Calculations on RaPd3Ga2 (P6/mmm) with r2SCAN meta-GGA yield a total magnetic moment of 0.00 μB per formula unit. With r²SCAN+rVV10, we obtain for O$_{3}$PbPt (#148) a total magnetic moment of 0.00 μB per formula unit.